Computed values

PBE run on HfBaS3 (Pnma) finished: density ρ = 5.50 g/cm^3, energy relative to competing phases = -20 meV atom⁻¹, E_coh = 5.36 eV atom⁻¹
r2SCAN run on MnCuSbSe4 (P222) finished: density ρ = 5.11 g/cm^3, energy relative to competing phases = 101 meV atom⁻¹, E_coh = 3.18 eV atom⁻¹, electronic DOS g(E_F) = 0.07 per eV per atom
r2SCAN+U run on NiCoF6 (C2/m) finished: density ρ = 4.02 g/cm^3, energy relative to competing phases = 32 meV atom⁻¹
r2SCAN run on W2LiBO8 (Pc) finished: density ρ = 5.96 g/cm^3, E_coh = 6.24 eV atom⁻¹
r2SCAN run on MgCu4Sn-type Ni4MgLu finished: density ρ = 8.87 g/cm^3, energy relative to competing phases = -35 meV atom⁻¹, E_coh = 4.48 eV atom⁻¹, electronic DOS g(E_F) = 0.69 per eV per atom
r2SCAN+rVV10 run on LiC2H (P21/m) finished: density ρ = 1.06 g/cm^3, energy relative to competing phases = 512 meV atom⁻¹, E_coh = 4.57 eV atom⁻¹
PBE run on UK2O4 (I4/mmm) finished: density ρ = 4.94 g/cm^3, energy relative to competing phases = -64 meV atom⁻¹, E_coh = 5.58 eV atom⁻¹
r2SCAN+rVV10 run on kalininite (Cr2ZnS4) finished: density ρ = 3.99 g/cm^3, energy relative to competing phases = -45 meV atom⁻¹, E_coh = 4.15 eV atom⁻¹; vs observed: density 4.04 g/cm³ (kalininite)
r2SCAN run on IrCu6O8Cl (Fm-3m) finished: density ρ = 6.61 g/cm^3, energy relative to competing phases = -11 meV atom⁻¹, E_coh = 4.20 eV atom⁻¹
PBE run on Ir3CeAs (P4mm) finished: density ρ = 14.37 g/cm^3, energy relative to competing phases = 30 meV atom⁻¹, E_coh = 6.46 eV atom⁻¹, electronic DOS g(E_F) = 0.71 per eV per atom
PBEsol run on AgPd2H2 (I4/mmm) finished: density ρ = 10.62 g/cm^3, electronic DOS g(E_F) = 0.18 per eV per atom
r2SCAN+U run on GaMn2LiO6 (R3) finished: density ρ = 5.06 g/cm^3
r2SCAN+rVV10 run on Tl3IBr2 (P4/mmm) finished: density ρ = 7.62 g/cm^3, energy relative to competing phases = 9 meV atom⁻¹, E_coh = 2.78 eV atom⁻¹
HSE06 run on TiMg3CO3 (P4/mmm) finished: density ρ = 3.92 g/cm^3
r2SCAN run on Ti2La2O3Se2 (I4/mmm) finished: density ρ = 6.06 g/cm^3, E_coh = 6.18 eV atom⁻¹, electronic DOS g(E_F) = 0.202 per eV per atom
r2SCAN run on Ir5Mn3P (P4/nmm) finished: density ρ = 15.41 g/cm^3, energy relative to competing phases = 38 meV atom⁻¹, E_coh = 5.84 eV atom⁻¹, electronic DOS g(E_F) = 0.51 per eV per atom